{"compound": "SnNb2O6", "space_group": "C2/c", "method": "r2SCAN", "total magnetic moment per formula unit [μB]": 0.00}
{"compound": "TaRhSn", "space_group": "F-43m", "method": "HSE06", "total spin moment [μB per formula unit]": 0.00}